GGA-PBEsol predicts that IrAlO4 (space group No. 109) has a mean density of states in a window of roughly ±0.4 eV centred on EF of 0.327 states/eV per atom, a Voigt–Reuss–Hill shear modulus of 121.5 GPa, a modulus of elasticity (Hill average) of 313.9 GPa, a single-crystal elastic constant C11 of 498.4 GPa, a single-crystal elastic constant C12 of 62.10 GPa and a single-crystal elastic constant C13 of 167.7 GPa.
r2SCAN+rVV10 gives BiIn2Te4 (space group No. 87) a magnetic moment of 0.00 μB per atom.
DD-RSH-CAM gives Al on the Mg site in CaMg2As2 (space group No. 164) an ε(+1/0) − Ev of 2.08 eV and an Ec − ε(+1/0) of 0.03 eV.
r2SCAN+rVV10 gives Li2TlBiCl6 (space group No. 148) an E_hull of 42 meV per atom, an E_coh of 3.17 eV/atom, a crystal density of 3.75 g/cc and a formation energy per atom including spin-orbit coupling of -1.501 eV/atom.
r²SCAN predicts that BaIr2Zn (space group R3m) has a DOS(EF) (with SOC) of 0.62 per eV per atom.
r²SCAN predicts that Gd3AlO (space group Pm-3m) has a volume-specific absorption cross-section σ_abs/V of a small sphere in H₂O (400–700 nm) of 19 μm²/μm³ and a volume-specific absorption cross-section σ_abs/V of a small sphere in H₂O (700–1350 nm) of 4.5 μm²/μm³.
r²SCAN gives Ti4WIr5 (space group P4/mmm) an unscreened Drude ħω_p of 5.85 eV, a lowest plasmon excitation energy of 13.18 eV, a solar absorptance αs (opaque) of 42 %, a visible light transmittance of a 10 nm film of 12 %, a bandwidth of hyperbolic dispersion of 0.00 eV and a ⟨ε2^inter⟩ (800–2500 nm) of 13.
r2SCAN + spin-orbit coupling gives Fr2PbF4 (space group No. 139) a r2SCAN Eg w/ SOC of 3.08 eV.
r²SCAN gives Cs2GeW3O12 (space group No. 5) an average net Bader charge per Cs atom of 0.92 e, an average net Bader charge per Ge atom of 2.63 e, an average net Bader charge per W atom of 3.14 e and an average net Bader charge per O atom of -1.16 e.
r2SCAN+rVV10 predicts that HRhS2 (space group No. 31) (+1.6% (010) biaxial strain) has an E_strained − E_unstrained of 4.409 meV per atom and a mean in-plane stress (negative in compression) of 2.832 GPa.
r2SCAN+rVV10 gives P63/mmc Cr2AlC(0001) on F-43m GaP(111)B (remark: this method failed a lab check: work of separation) a work of separation W_sep of 3.60 J m⁻².
r²SCAN predicts that VRuAs (space group No. 216) (remark: signs depend on the cell's orientation) has an electro-optical coefficient r41 of -1.10 pm/V.
r²SCAN gives PdAg4Zn15 (space group P4/mmm) a density of electronic states at εF of 0.21 per eV per atom.
r2SCAN+rVV10 gives the Fm-3m Pt (111)/Fm-3m ZrO2 (111) interface (remark: this method failed a lab check: work of separation) a work of separation W_sep of 1.27 J m⁻².
r²SCAN gives Ti2TaIr (space group No. 131) an elastic stiffness C11 of 351 GPa, an elastic stiffness C12 of 116 GPa, an elastic stiffness C13 of 130 GPa, an elastic stiffness C33 of 390 GPa, an elastic stiffness C44 of 64.7 GPa and an elastic stiffness C66 of 59.7 GPa.
r2SCAN with HSE06's shift gives In10S71Se19 glass (remark: a learned potential made the glass) a real part of the refractive index at 1550 nm of 2.262.